Calculated properties

r2SCANh run on CuO₂₄Zn₂₃ [Cmmm, orthorhombic] finished: E_form = -1.53 eV atom⁻¹
r²SCAN run on ScSe₂Y [Fd3̄m, cubic] finished: E_form = -1.90 eV atom⁻¹
GGA-PBEsol run on Cs₂NiRhS₄ [P2/c, monoclinic], 2 + 2 superlattice finished: E_form = -0.66 eV atom⁻¹
r²SCAN run on Er₅P₄S [I4/m, tetragonal] finished: E_form = -2.01 eV atom⁻¹